Crystal & Space group & Case & Theory & Remark & Result \\
\hline
BaSmGe2 & Cmcm & - & HSE12s & - & electronic density of states near the Fermi level (within about 0.2 eV) 0.309 states/eV per atom; spin polarisation in the vicinity of the Fermi level 14.66 %; maximum atom-resolved spin moment 5.921 Bohr magnetons \\
RhGa3 & P42/mnm & (100) surface, 16.2 Å film & DFT-PBEsol & - & electronic density of states near the Fermi level (within about 0.2 eV) 0.350 states/eV per atom \\
Pt$_2$CuAl & Cmmm, No. 65 & - & DFT-r2SCAN & - & electronic density of states near the Fermi level (within about 0.2 eV) 0.278 states/eV per atom; mean carrier speed at the Fermi energy 8.056 10⁵ m/s; energy relative to the P4/mmm phase 39.45 meV/atom \\
Ti$_2$W & P-3m1, No. 164 & - & OFR2 & - & electronic density of states near the Fermi level (within about 0.2 eV) 1.376 states/eV per atom; mean carrier speed at the Fermi energy 2.764 10⁵ m/s \\
TaCoNiAl & F-43m & - & DFT-r2SCAN & - & electronic density of states near the Fermi level (within about 0.2 eV) 0.944 states/eV per atom; mean carrier speed at the Fermi energy 2.292 10⁵ m/s \\
Cu$_2$Ag$_2$Al & I4/mmm, No. 139 & - & LDA (VWN) & - & electronic density of states near the Fermi level (within about 0.2 eV) 0.255 states/eV per atom \\
PtNiSi & P4/nmm & - & DFT-r2SCAN & - & electronic density of states near the Fermi level (within about 0.2 eV) 0.105 states/eV per atom; isotropic shear modulus μ (Hill approximation) 77.40 GPa; Hill Young's modulus E$_H$ 208.9 GPa; elastic modulus C$_{11}$ 297.9 GPa; elastic modulus C$_{12}$ 192.2 GPa; elastic modulus C$_{13}$ 177.5 GPa \\
MgNbCu$_4$ & F-43m, No. 216 & - & optPBE-vdW & - & electronic density of states near the Fermi level (within about 0.2 eV) 0.877 states/eV per atom; isotropic shear modulus μ (Hill approximation) 52.16 GPa; Hill Young's modulus E$_H$ 137.2 GPa; elastic modulus C$_{11}$ 175.5 GPa; elastic modulus C$_{12}$ 97.23 GPa; elastic modulus C$_{44}$ 63.24 GPa \\
CaLaPd$_2$As$_2$ & P-3m1, No. 164 & -2.25% equibiaxial strain in (0001) & WC & - & electronic density of states near the Fermi level (within about 0.2 eV) 0.239 states/eV per atom \\
Ca2Ti2As2OCl2 & I4/mmm & +1.5% biaxial strain in the (001) plane & DFT-PBEsol & - & electronic density of states near the Fermi level (within about 0.2 eV) 0.523 states/eV per atom; maximum atom-resolved spin moment 0.003 Bohr magnetons; E(ε) − E(0) 5.300 meV/atom; direction-averaged in-plane stress σ$_{ip}$ (positive for tension) 3.010 GPa \\
Mo$_6$IrAl & Pm-3, No. 200 & - & DFT-HSE06 & doubtful & electronic density of states near the Fermi level (within about 0.2 eV) 0.580 states/eV per atom \\
TiCu$_2$Ni$_2$ & I4/mmm, No. 139 & at the lattice parameters of TiCu$_2$Al$_2$ & r2SCAN+rVV10 & - & electronic density of states near the Fermi level (within about 0.2 eV) 0.835 states/eV per atom; spin polarisation in the vicinity of the Fermi level -19.29 %; maximum atom-resolved spin moment 0.801 Bohr magnetons \\
Ir$_3$Au & R-3m, No. 166 & - & HSE03 & - & electronic density of states near the Fermi level (within about 0.2 eV) 0.743 states/eV per atom; mean carrier speed at the Fermi energy 6.280 10⁵ m/s \\
GdScGe & I4/mmm & (100) surface, 6.3 Å film & HSE12s & - & electronic density of states near the Fermi level (within about 0.2 eV) 0.544 states/eV per atom; spin polarisation in the vicinity of the Fermi level 43.59 %; maximum atom-resolved spin moment 7.496 Bohr magnetons \\
Zr$_3$Sn(111) slab & Pm-3m, No. 221 & film thickness 10.2 Å & v2-sregTM & - & electronic density of states near the Fermi level (within about 0.2 eV) 1.166 states/eV per atom \\
VO & P4/nmm, No. 129 & - & WC & - & electronic density of states near the Fermi level (within about 0.2 eV) 0.758 states/eV per atom; mean carrier speed at the Fermi energy 3.444 10⁵ m/s \\